According to DFT-r2SCAN, Bi3W2SbO12 in No. 1 (remark: signs depend on the cell's orientation) has a 42 component of the linear electro-optic tensor r of 1.46 pm/V, a 63 component of the linear electro-optic tensor r of -0.87 pm/V, a 11 component of the linear electro-optic tensor r of -0.83 pm/V, a 41 component of the linear electro-optic tensor r of -0.52 pm/V, a 62 component of the linear electro-optic tensor r of -0.35 pm/V and a 53 component of the linear electro-optic tensor r of -0.05 pm/V.
According to DFT-r2SCAN, BiTiNbO6 in P1 (remark: signs depend on the cell's orientation) has a 31 component of the linear electro-optic tensor r of -1.03 pm/V, a 61 component of the linear electro-optic tensor r of 0.84 pm/V, a 21 component of the linear electro-optic tensor r of 0.47 pm/V, a 33 component of the linear electro-optic tensor r of -0.31 pm/V, a 11 component of the linear electro-optic tensor r of -0.10 pm/V and a 41 component of the linear electro-optic tensor r of -0.02 pm/V.
At the r2SCAN and r2SCAN+rVV10 level, TeS in No. 1 (remark: signs depend on the cell's orientation) shows a 11 component of the linear electro-optic tensor r of -19.2 pm/V, a 22 component of the linear electro-optic tensor r of 9.82 pm/V, a 21 component of the linear electro-optic tensor r of 7.54 pm/V, a 62 component of the linear electro-optic tensor r of 7.12 pm/V, a 53 component of the linear electro-optic tensor r of -4.04 pm/V and a 61 component of the linear electro-optic tensor r of 3.64 pm/V.
According to r2SCAN and r2SCAN+rVV10, KLaGeSe4 in No. 4 (remark: signs depend on the cell's orientation) has a 22 component of the linear electro-optic tensor r of -3.79 pm/V, a 32 component of the linear electro-optic tensor r of 1.80 pm/V, a 52 component of the linear electro-optic tensor r of -0.82 pm/V, a 12 component of the linear electro-optic tensor r of 0.80 pm/V, a 61 component of the linear electro-optic tensor r of 0.74 pm/V and a 43 component of the linear electro-optic tensor r of 0.67 pm/V.
According to DFT-r2SCAN, K3VO(CO3)(O2)2 in Cm (remark: signs depend on the cell's orientation) has a 33 component of the linear electro-optic tensor r of -1.52 pm/V, a 53 component of the linear electro-optic tensor r of -1.13 pm/V, a 62 component of the linear electro-optic tensor r of 0.99 pm/V and a 21 component of the linear electro-optic tensor r of 0.42 pm/V.
At the DFT-r2SCAN level, Be2Si2AsP3 in No. 5 (remark: signs depend on the cell's orientation) shows a 41 component of the linear electro-optic tensor r of -0.62 pm/V, a 52 component of the linear electro-optic tensor r of -0.58 pm/V, a 12 component of the linear electro-optic tensor r of 0.58 pm/V, a 61 component of the linear electro-optic tensor r of 0.57 pm/V, a 63 component of the linear electro-optic tensor r of -0.56 pm/V and a 43 component of the linear electro-optic tensor r of -0.54 pm/V.
According to DFT-r2SCAN, SrWN3 in P1 (remark: signs depend on the cell's orientation) has a 41 component of the linear electro-optic tensor r of 0.96 pm/V, a 22 component of the linear electro-optic tensor r of -0.95 pm/V, a 63 component of the linear electro-optic tensor r of 0.92 pm/V, a 52 component of the linear electro-optic tensor r of 0.76 pm/V, a 62 component of the linear electro-optic tensor r of 0.66 pm/V and a 21 component of the linear electro-optic tensor r of 0.54 pm/V.
At the r2SCAN and r2SCAN+rVV10 level, BaAg2GeSe2S2 in No. 5 (remark: signs depend on the cell's orientation) shows a 22 component of the linear electro-optic tensor r of -0.56 pm/V and a 52 component of the linear electro-optic tensor r of -0.13 pm/V.
According to DFT-r2SCAN, PtSi3P2 in No. 1 (remark: signs depend on the cell's orientation) has a 13 component of the linear electro-optic tensor r of -0.18 pm/V, a 51 component of the linear electro-optic tensor r of -0.12 pm/V, a 31 component of the linear electro-optic tensor r of 0.07 pm/V, a 53 component of the linear electro-optic tensor r of -0.05 pm/V, a 43 component of the linear electro-optic tensor r of 0.04 pm/V and a 33 component of the linear electro-optic tensor r of 0.03 pm/V.
At the DFT-r2SCAN level, Zr7O11N2 in No. 1 (remark: signs depend on the cell's orientation) shows a 31 component of the linear electro-optic tensor r of -0.26 pm/V, a 43 component of the linear electro-optic tensor r of 0.22 pm/V, a 61 component of the linear electro-optic tensor r of 0.22 pm/V, a 62 component of the linear electro-optic tensor r of 0.16 pm/V, a 22 component of the linear electro-optic tensor r of -0.14 pm/V and a 32 component of the linear electro-optic tensor r of -0.01 pm/V.
According to DFT-r2SCAN, Ag4CdGe2S7 in Cc (remark: signs depend on the cell's orientation) has a 42 component of the linear electro-optic tensor r of 1.74 pm/V, a 23 component of the linear electro-optic tensor r of 1.61 pm/V, a 53 component of the linear electro-optic tensor r of -1.40 pm/V and a 31 component of the linear electro-optic tensor r of -0.59 pm/V.
At the DFT-r2SCAN level, SrBiO2(NO3) in No. 8 (remark: signs depend on the cell's orientation) shows a 21 component of the linear electro-optic tensor r of -1.95 pm/V, a 42 component of the linear electro-optic tensor r of 1.17 pm/V, a 33 component of the linear electro-optic tensor r of -0.93 pm/V, a 23 component of the linear electro-optic tensor r of 0.66 pm/V, a 62 component of the linear electro-optic tensor r of 0.61 pm/V and a 13 component of the linear electro-optic tensor r of 0.38 pm/V.
According to DFT-r2SCAN, Cu2CdSiSeS3 in No. 8 (remark: signs depend on the cell's orientation) has a 51 component of the linear electro-optic tensor r of -1.83 pm/V, a 13 component of the linear electro-optic tensor r of -1.44 pm/V, a 42 component of the linear electro-optic tensor r of 1.31 pm/V, a 23 component of the linear electro-optic tensor r of 0.78 pm/V, a 11 component of the linear electro-optic tensor r of -0.50 pm/V and a 33 component of the linear electro-optic tensor r of -0.42 pm/V.
At the DFT-r2SCAN level, CsCa(CO3)F in P-62m (remark: signs depend on the cell's orientation) shows a 11 component of the linear electro-optic tensor r of -1.78 pm/V.